Calculated properties

r2SCAN meta-GGA run on Cs₃NaCa₂F₉ (P-3m1, no. 164) finished: unit cell volume (Z = 1) = 277.3 Å³
SevenNet-l3i5 (machine-learned potential) run on Mn6IrCoN2 (Fm-3m) finished: unit cell volume (Z = 4) = 446.4 Å³, volume per atom = 11.16 Å³
r2SCAN meta-GGA run on KSi₂O₄(OH) (C2/m, no. 12) finished: unit cell volume = 987.8 Å³, number of atoms in the cell = 72, volume per atom = 13.72 Å³
PET-OMAD-S (machine-learned potential) run on CaLiGa3 (I-4m2) finished: unit cell volume = 189.4 Å³, number of atoms in the cell = 10
PET-MAD-S 1.6 (machine-learned potential) run on NaLiTa₂Te₄ (C2/m, no. 12) finished: unit cell volume (16 atoms) = 385.4 Å³, volume per atom = 24.09 Å³
HSE06 hybrid DFT run on ScBiO₄ (Cmmm, no. 65) finished: unit cell volume = 153.6 Å³, number of atoms in the cell = 12
r²SCAN+rVV10 run on NaSc₂Te₄ (R-3m, no. 166) finished: unit cell volume (hexagonal axes) = 615.5 Å³, number of atoms in the cell = 21
HSE06 hybrid DFT run on Co₂AuCu (P4/mmm, no. 123) finished: unit cell volume = 54.75 Å³, number of atoms in the cell = 4, volume per atom = 13.69 Å³
r2SCAN meta-GGA run on HoBiHg₂O₆ (R-3, no. 148) finished: unit cell volume (hexagonal axes, 30 atoms) = 424.5 Å³
HSE06 hybrid DFT run on Cu2Ag (P-3m1) finished: unit cell volume = 84.33 Å³, number of formula units Z = 2
r2SCAN meta-GGA run on Zr₃Ni₆Zn₂ (Im-3m, no. 229) finished: unit cell volume (Z = 4) = 618.2 Å³, volume per atom = 14.05 Å³
WC run on Mg₂ZrSnO₆ (P4/mmm, no. 123) finished: unit cell volume (Z = 1) = 132.8 Å³
r²SCANh run on Li₂BaAs₂ (I4/mmm, no. 139) finished: unit cell volume = 218.9 Å³, number of formula units Z = 2
SCAN run on ScNbRuIn (P4mm, no. 99) finished: unit cell volume = 73.72 Å³, number of formula units Z = 1
r2SCAN meta-GGA run on HfZr₃N (Cm, no. 8) finished: unit cell volume (20 atoms) = 387.0 Å³
r²SCAN+U run on cubic perovskite KMnF3 (Pm-3m) finished: unit cell volume (5 atoms) = 73.90 Å³
PBE+D3 run on Mg2ZnO3 (P-3m1) finished: unit cell volume = 58.44 Å³, number of atoms in the cell = 6
DFT (PBEsol) run on Cs₂PdS₂ (Immm, no. 71) finished: unit cell volume = 278.9 Å³, number of formula units Z = 2
MACE-MPA-0 (machine-learned potential) run on CdPb₃Se₃Te (R3m, no. 160) finished: unit cell volume (hexagonal axes) = 828.3 Å³, number of atoms in the cell = 24
vdW-DF2 run on TaNbW₂Mo₈ (P-1, no. 2) finished: unit cell volume (12 atoms) = 206.4 Å³
DFT (PBEsol) run on AlBNP (P3m1, no. 156) finished: unit cell volume (4 atoms) = 45.71 Å³, volume per atom = 11.43 Å³
PET-MAD-S 1.6+D3(BJ) (machine-learned potential) run on In₂Ga₂STeSe₂ (Pm, no. 6) finished: unit cell volume = 221.7 Å³, number of atoms in the cell = 8, volume per atom = 27.71 Å³
PBEsol+D3 run on GaAl₂As₃ (P3m1, no. 156) finished: unit cell volume = 135.7 Å³, number of atoms in the cell = 6, volume per atom = 22.62 Å³
optB88-vdW run on HfZrMoRh (F-43m, no. 216) finished: unit cell volume (16 atoms) = 285.2 Å³
r2SCAN meta-GGA run on Gd₈Lu₇IrO₂₄ (P-1, no. 2) finished: unit cell volume (40 atoms) = 539.2 Å³
r2SCAN meta-GGA run on B5P2AsBiSb (P1) finished: unit cell volume (Z = 1) = 147.1 Å³
DFT (PBEsol) run on PdSeS (Pca2₁, no. 29) (remark: doubtful: it relaxed to a cell whose proportions differ from the given one's by over 8%) finished: unit cell volume = 240.3 Å³, number of formula units Z = 4
r²SCAN+rVV10 run on CaZrS₃ (C2/m, no. 12) finished: unit cell volume = 480.6 Å³, number of formula units Z = 4, volume per atom = 24.03 Å³
DFT (PBEsol) run on Ti3Mo2Rh (P4/mmm) finished: unit cell volume = 89.81 Å³, number of formula units Z = 1
r²SCAN+rVV10 run on Na2Pb2S3 (C2/m) finished: unit cell volume = 392.2 Å³, number of formula units Z = 2
DFT (PBEsol) run on KZnP (P6₃/mmc, no. 194) finished: unit cell volume (Z = 2) = 142.4 Å³
HSE06 hybrid DFT run on TaCoGe₂ (P4/nmm, no. 129) finished: unit cell volume = 115.5 Å³, number of atoms in the cell = 8